Within r²SCAN, rhombohedral lanthanum zinc iridium oxide (La2ZnIrO6) in #148 is found to have a unit cell volume (hexagonal axes, 30 atoms) of 374.4 Å³.
Within r²SCAN+rVV10, trigonal BaLa12 intermetallic in #147 is found to have a unit cell volume of 3047 Å³, a number of formula units Z of 6 and a volume per atom of 39.07 Å³.
CuAu5Se3 in P-3m1 was studied in r²SCAN+rVV10, where its unit cell volume equals 423.2 Å³ and its number of formula units Z equals 2.
Within GGA-PBEsol, ZnCo2S4 in Fd-3m is found to have a unit cell volume of 856.3 Å³ and a number of atoms in the cell of 56.
tetragonal SmSc2O4Cl in #123 was studied in GGA-PBEsol, where its unit cell volume (Z = 1) equals 119.8 Å³ and its volume per atom equals 14.98 Å³.
hexagonal magnesium sulfide (MgS) in #186 was studied in r²SCAN, where its unit cell volume (8 atoms) equals 180.7 Å³ and its volume per atom equals 22.59 Å³.
tetragonal silver indium telluride (AgInTe2) in #122 was studied in r²SCAN, where its unit cell volume equals 545.3 Å³ and its number of atoms in the cell equals 16.
Within r²SCAN, tetragonal ZrTi4Ir5 intermetallic in #123 is found to have a unit cell volume of 153.9 Å³ and a number of formula units Z of 1.
Within r²SCAN+rVV10, orthorhombic LiCuGaAlS4 in #17 is found to have a unit cell volume of 301.1 Å³ and a number of formula units Z of 2.
Within r²SCAN, cubic Cs4(N3)3Br in #204 is found to have a unit cell volume (Z = 2) of 681.0 Å³ and a volume per atom of 24.32 Å³.
2H-YCuO2 was studied in WC, where its unit cell volume (Z = 2) equals 120.7 Å³.
Within GGA-PBEsol, trigonal Pb2MgS2Se in #164 is found to have a unit cell volume (6 atoms) of 142.6 Å³.
hexagonal hafnium zinc gallium nitride (Hf4ZnGaN2) in #187 was studied in TPSS, where its unit cell volume equals 123.2 Å³ and its number of atoms in the cell equals 8.
Within GGA-PBEsol, trigonal AlBN2 in #156 is found to have a unit cell volume of 65.42 Å³ and a number of formula units Z of 2.
Within GGA-PBEsol, hexagonal niobium nitride (NbN) in #186 is found to have a unit cell volume (Z = 2) of 51.43 Å³.
orthorhombic strontium manganese zirconium nitride (SrMnZr2N4) in #63 was studied in r²SCAN, where its unit cell volume equals 425.9 Å³, its number of formula units Z equals 4 and its volume per atom equals 13.31 Å³.